DFT results

Compound; Space group; System; Functional; Remark; ħω_p of the lowest plasmon (most conductive polarisation or polarisation average) [eV]
LuNiSn4; Cmcm; wavelength: 633, thickness: 10; PBEsol, for the best-conducting or the mean polarisation; -; 14.16
Ni3Be2Si4; P-3m1; -; r²SCAN, for the best-conducting or the mean polarisation; -; 2.27
Li4MgGa; P6/mmm; -; r²SCAN, for the best-conducting or the mean polarisation; -; 3.00
SnSb; F-43m; -; r²SCAN+rVV10, for the best-conducting or the mean polarisation; above a zero of ε1 at 1.24 eV that is too damped to count; 12.90
LiAuSn; P63/mmc; -; r²SCAN, for the best-conducting or the mean polarisation; -; 10.26
Mg5HfAl2B4; P-6m2; wavelength: 532, thickness: 10; PBEsol, for the best-conducting or the mean polarisation; -; 15.97
Ni6Ga2B; Fm-3m; -; r²SCAN, for the best-conducting or the mean polarisation; -; 10.06